Computed values

## FeCl2, two-dimensional structure
r²SCAN+rVV10 results
unit cell dimension a: 3.496 Å
mean nearest-neighbour (NN) spacing: 2.452 Å
thickness between the outermost atoms: 2.784 Å

## TiIr2Ga (I4/mmm)
r2SCAN meta-GGA results
unit cell dimension a: 4.078 Å
lattice constant c: 6.883 Å
calculated density: 14.57 g/cm^3
mean nearest-neighbour (NN) spacing: 2.668 Å
Ti–neighbour distance averaged over the 12 closest atoms: 2.740 Å

## Cu(001) on ZnO(11−20) (wurtzite structure)
r²SCAN+rVV10 results
remark: this method failed a lab check: a work of adhesion's change between two substrates
reversible work per unit area to separate the interface into two free surfaces: 1.51 J m⁻²
min(W_sep, 2γ_metal): 1.51 J m⁻²
contact angle θ: 105 °

## Li2FeO3 (C2/c)
r²SCAN+U results
calculated VBM–CBM gap: 0.27 eV